First-principles data

Na2CuF4 (P21/c) by r2SCAN+U → unit cell volume 167.4 Å³, number of formula units Z 2, volume per atom 11.96 Å³